Er3Rh5Zn2 (space group R-3m, No. 166) by r²SCAN → unit cell volume (hexagonal axes) 501.3 Å³, number of atoms in the cell 30
V5RuSi2 (space group P-4m2, No. 115) by HSE → unit cell volume 100.1 Å³, number of formula units Z 1